First-principles data

ordered Cd₀.₅Hg₀.₅S (R3m) was studied in r2SCAN, where its unit cell volume (hexagonal axes, 12 atoms) equals 308.5 Å³ and its volume per atom equals 25.71 Å³.